| Formula | Space group | System | Method | Spectrally averaged (400–700 nm) volume-normalised absorption of a small nanosphere in water [μm² per μm³] | Spectrally averaged (700–1350 nm) volume-normalised absorption of a small nanosphere in water [μm² per μm³] | avg. imaginary dielectric constant from band-to-band transitions (800–2500 nm) |
|---|---|---|---|---|---|---|
| Sc$_{4}$RhIn | F$\bar{4}$3m, no. 216 | wavelength: 633, thickness: 10 | PBEsol | 16.9 | 5.3 | 41.0 |
| Sr4PtCu3 | Pmm2 | wavelength: 633, thickness: 10 | PBEsol | 28.3 | 8.0 | 21.3 |